First-principles data

BaLu2O4 (space group Cmcm), at 600 K by DFT-r2SCAN -> lattice thermal conductivity along the a axis 4.7 W/mK, κL along b 3.1 W/mK, κL,c 3.0 W/mK
Ag3NbSe2S2 (space group Cmm2), at 300 K by r2SCAN+rVV10 -> κ_lat 1.7 W/mK, isotopically pure κph 1.7 W/mK, phonon thermal conductivity for a grain size of 100 nm 1.0 W/mK, lattice contribution to the thermal diffusivity 1.2 mm²/s, volumetric heat capacity at constant volume 1.40 MJ/(m³ K), heat-capacity-weighted anharmonic linewidth (% of frequency) 3.5
Na2Ti3Cl8 (space group C2/m), at 300 K by r2SCAN+U -> lattice thermal conductivity along the a axis 1.8 W/mK, κL along b 1.9 W/mK, κL,c 1.5 W/mK
Cr2VMoO6 (space group R3), at 600 K by r2SCAN+U -> κ_lat 7.7 W/mK, isotopically pure κph 7.8 W/mK, phonon thermal conductivity for a grain size of 100 nm 5.5 W/mK, lattice contribution to the thermal diffusivity 2.1 mm²/s, volumetric heat capacity at constant volume 3.68 MJ/(m³ K), heat-capacity-weighted anharmonic linewidth (% of frequency) 2.2
potassium triniobate (KNb3O8) (space group Cmcm, orthorhombic), temp. 300 K by DFT-r2SCAN -> lattice thermal conductivity along the a axis 5.2 W/mK, κL along b 1.1 W/mK, κL,c 2.1 W/mK
CsYbS2 (space group P63/mmc, hexagonal), temp. 300 K by r2SCAN+rVV10 -> κ_lat 5.3 W/mK, isotopically pure κph 5.4 W/mK, phonon thermal conductivity for a grain size of 100 nm 3.7 W/mK, lattice contribution to the thermal diffusivity 3.8 mm²/s, volumetric heat capacity at constant volume 1.41 MJ/(m³ K), heat-capacity-weighted anharmonic linewidth (% of frequency) 0.86
Ba3Cu2O5 (space group Immm, orthorhombic), temp. 300 K by DFT-r2SCAN -> κ_lat 4.6 W/mK, isotopically pure κph 4.6 W/mK, phonon thermal conductivity for a grain size of 100 nm 3.0 W/mK, lattice contribution to the thermal diffusivity 2.0 mm²/s, volumetric heat capacity at constant volume 2.26 MJ/(m³ K), heat-capacity-weighted anharmonic linewidth (% of frequency) 3.6
pentalithium aluminate (Li5AlO4) (space group Pmmn, orthorhombic), temp. 600 K by DFT-r2SCAN -> lattice thermal conductivity along the a axis 5.0 W/mK, κL along b 4.1 W/mK, κL,c 4.5 W/mK
BiScS3 (space group R3c, rhombohedral), temp. 300 K by DFT-r2SCAN -> κ_lat 2.2 W/mK, isotopically pure κph 2.2 W/mK, phonon thermal conductivity for a grain size of 100 nm 1.5 W/mK, lattice contribution to the thermal diffusivity 1.4 mm²/s, volumetric heat capacity at constant volume 1.60 MJ/(m³ K), heat-capacity-weighted anharmonic linewidth (% of frequency) 3.8
Cr2HfS4 (space group C2/m, monoclinic), temp. 600 K by DFT-r2SCAN (remark: metallic, and in good metals electrons carry most of the heat; the lattice part leaves out scattering by electrons, so may be too high) -> κ_lat 1.6 W/mK, isotopically pure κph 1.6 W/mK, phonon thermal conductivity for a grain size of 100 nm 1.3 W/mK, lattice contribution to the thermal diffusivity 0.72 mm²/s, volumetric heat capacity at constant volume 2.19 MJ/(m³ K), heat-capacity-weighted anharmonic linewidth (% of frequency) 6.2
SnBSe3 (space group P1, triclinic), temp. 600 K by r2SCAN+rVV10 -> lattice thermal conductivity along the a axis 0.90 W/mK, κL along b 0.51 W/mK, κL,c 0.56 W/mK
Cu2Te2O5Br2 (space group P-4, tetragonal), temp. 600 K by DFT-r2SCAN -> κ_lat 0.61 W/mK, isotopically pure κph 0.61 W/mK, phonon thermal conductivity for a grain size of 100 nm 0.57 W/mK, lattice contribution to the thermal diffusivity 0.28 mm²/s, volumetric heat capacity at constant volume 2.17 MJ/(m³ K), heat-capacity-weighted anharmonic linewidth (% of frequency) 7.4
copper chromite (CuCr2O4) (space group I41/amd, tetragonal), temp. 600 K by r2SCAN+U -> κ_lat 3.3 W/mK, isotopically pure κph 3.3 W/mK, phonon thermal conductivity for a grain size of 100 nm 2.6 W/mK, lattice contribution to the thermal diffusivity 0.89 mm²/s, volumetric heat capacity at constant volume 3.75 MJ/(m³ K), heat-capacity-weighted anharmonic linewidth (% of frequency) 5.4
CdBeS2 (space group I-42d, tetragonal), temp. 300 K by DFT-r2SCAN -> lattice thermal conductivity along the a axis 9.9 W/mK, κL along b 9.9 W/mK, κL,c 7.3 W/mK
Mg2VSbO6 (space group R3, rhombohedral), temp. 600 K by DFT-r2SCAN -> κ_lat 5.6 W/mK, isotopically pure κph 5.6 W/mK, phonon thermal conductivity for a grain size of 100 nm 4.3 W/mK, lattice contribution to the thermal diffusivity 1.6 mm²/s, volumetric heat capacity at constant volume 3.62 MJ/(m³ K), heat-capacity-weighted anharmonic linewidth (% of frequency) 2.8
SrPdIrO6 (space group P-31c, trigonal), temp. 600 K by DFT-r2SCAN -> lattice thermal conductivity along the a axis 3.8 W/mK, κL along b 3.8 W/mK, κL,c 1.7 W/mK